1. In2Se3-tet/PtSe$_2$ bilayer: r2SCAN+rVV10 E$_b$ 13.1 meV/Å^2, interlayer spacing 3.45 Å, interface dipole potential step -0.0560 eV
2. tetragonal As4 Be1 Cd1 Ge2 in No. 82, electron transport: r2SCAN + SOC (remark: The undoped crystal's own electrons and holes change the coefficient by 10 μV/K or more up to 10¹⁹ per cm³ at 900 K, and the second set's often at heavier doping and lower temperature too. Those values hang on the gap, and on giving electrons and holes the same relaxation time. r2SCAN usually makes a gap too narrow. HSE06 gives these bands a gap of 0.91 eV) Seebeck coefficient α for a doping density of 1e+18/cm³ at 900 K -225 μV K⁻¹, Seebeck coefficient α for a doping density of 1e+19/cm³ at 900 K -333 μV K⁻¹, Seebeck coefficient α for a doping density of 1e+20/cm³ at 900 K -178 μV K⁻¹, Seebeck coefficient α for a doping density of 1e+21/cm³ at 900 K -100 μV K⁻¹
3. orthorhombic Ga2 S5 Sn2 in No. 33: PBEsol computed min. direct gap 1.49 eV
4. Ti3SiC in Cmcm: PBEsol+DMFT at 600 K with a fixed double counting magnetic-ion share of the DMFT DOS at the gap edge where that share is smaller (0 if gapless or if a wide band sets the gap) 0.00 %
5. Ga2Al2As2O9 in Pbam, Se on As's site: r2SCAN with HSE06 band edges free-to-bound emission linewidth at 300 K (hole capture in charge state -1) 0.72 eV
6. B-V$_2$O$_5$ in No. 15, Pt replacing vanadium, x_Pt = 12.5%: PBEsol net μ$_{spin}$ per cell 1 Bohr magnetons, largest on-site spin moment 0.238 Bohr magnetons
7. orthorhombic Hf1 Mo1 Nb4 in No. 51, spin-orbit: if heavy: Eliashberg theory (on r2SCAN's linear response, with PBEsol's spin-orbit correction) clean-limit coherence length 20 nm, r2SCAN pairing gap variation over the Fermi surface, with spin-orbit correction if any 30 %, λ × mean-squared phonon energy from r2SCAN (SOC correction included, if any) 304 meV²
8. Fm-3m Rb$_2$Se (110)/F-43m AlAs (110) heterojunction: r2SCAN+rVV10 with HSE06 band edges valence-band edge of Rb$_2$Se above that of AlAs -1.11 eV, conduction-band edge of Rb$_2$Se above that of AlAs -0.46 eV
9. SrCa11 in P6/mmm: r²SCAN cell volume per atom 45 Å3/atom
10. RhPd3Sb2 in C2/m: r²SCAN interband ε$_2$ at 0.5 eV 50, interband ε$_2$ at 0.75 eV 36, interband ε$_2$ at 1 eV 33, interband ε$_2$ at 1.25 eV 34, interband ε$_2$ at 1.5 eV 34, interband ε$_2$ at 2 eV 29
11. trigonal Cl6 In1 Sc1 Sn1 in No. 149: r2SCAN+rVV10 energy above the convex hull 57 meV/atom, E$_{coh}$ 3.73 eV atom⁻¹, density ρ 3.01 g/cc, formation energy with SOC -1.702 eV atom⁻¹
12. orthorhombic Ga1 Hf4 N2 in No. 63: r²SCAN elastic stiffness constant C$_{44}$ 94.8 GPa, elastic stiffness constant C$_{55}$ 132 GPa, elastic stiffness constant C$_{66}$ 159 GPa
13. monoclinic Ge1 Na2 Se3 in No. 14: r2SCAN+rVV10 m*$_{DOS}$ (electrons) 0.43 mₑ, CB effective density of states at 300 K 7e+18 per cm³, energy difference between the first and second conduction bands 0.25 eV, effective mass (holes) 0.79 mₑ, density of states effective mass of holes 1.1 mₑ, valence-band effective DOS at 300 K 2.7e+19 per cm³
14. Ba6Sc2Al4O15 in P2/c, at 300 K: r²SCAN κ$_L$ 1.9 W/m·K, isotopically pure lattice thermal conductivity 1.9 W/m·K, lattice thermal conductivity at a grain size of 100 nm 1.5 W/m·K, thermal diffusivity α (lattice only) 0.87 mm²/s, isochoric volumetric heat capacity 2.17 MJ/(m³ K), heat-capacity-weighted relative anharmonic linewidth (% of phonon frequency) 3.7
15. orthorhombic Ag2 F7 Fe1 Ni1 in No. 74: r2SCAN+U conduction-band effective mass along a 3.9 mₑ, electron effective mass along b 28 mₑ
16. Y3Co5B2 in P4/mbm: r²SCAN cell volume per atom 14 Å3/atom
17. Ge/Zn$_{0.8125}$Cd$_{0.0625}$Mg$_{0.125}$Se heterojunction, (110) orientation, at the in-plane lattice constant of Ge: HSE06 + SOC valence-band edge of Ge above that of Zn$_{0.8125}$Cd$_{0.0625}$Mg$_{0.125}$Se 1.596 eV, computed E$_g$(Ge) 0.716 eV, computed E$_g$(Zn$_{0.8125}$Cd$_{0.0625}$Mg$_{0.125}$Se) 2.341 eV
18. rhombohedral Ag1 Ba2 Rh1 in No. 160: r2SCAN+rVV10 bulk modulus K 21 GPa
19. P6$_3$mc CdBr$_2$ (0001) [4H polytype]/Fm-3m KCl (110) heterojunction: r2SCAN+rVV10 with HSE06 band edges valence-band edge of CdBr$_2$ above that of KCl -0.74 eV, conduction-band edge of CdBr$_2$ above that of KCl -3.44 eV
20. rhombohedral Ag1 Al2 Zn1 in No. 160: r²SCAN Drude plasma energy ħΩ_p 6.93 eV, √⟨v_F²⟩ 12.2 ×10⁵ m/s, ρλ 13.2 ×10⁻¹⁶ Ω m², smallest principal plasma frequency 6.73 eV, highest plasma frequency ω$_p$ in any direction 7.03 eV, ρ × λ (best axis) 13.1 ×10⁻¹⁶ Ω m²
21. TaW2 in Cmcm: r²SCAN interband ε$_2$ at 3 eV 19, interband ε$_2$ at 5 eV 18
22. monoclinic Co2 Ni3 Pt4 in No. 12: r2SCAN + SOC spin magnetization 0.80 T
23. brannerite-type ThTi$_2$O$_6$: r²SCAN c$_V$(298 K) 0.403 J g⁻¹ K⁻¹
24. hexagonal Mo1 P2 Ru1 in No. 194: r²SCAN interband ε$_2$ at 0.5 eV 75, interband ε$_2$ at 0.75 eV 44, interband ε$_2$ at 1 eV 31, interband ε$_2$ at 1.25 eV 17, interband ε$_2$ at 1.5 eV 17, interband ε$_2$ at 2 eV 18